Computed values

Compound	Symmetry	Functional	Result
HfSnS4	P-3m1	r²SCAN+D3(BJ)	conventional cell volume (24 atoms) 544.8 Å³
MgLaNi₂S₆	Fm3̄m	PET-OMat-S (machine-learned potential)	cell volume V (40 atoms) 735.2 Å³; volume per atom 18.38 Å³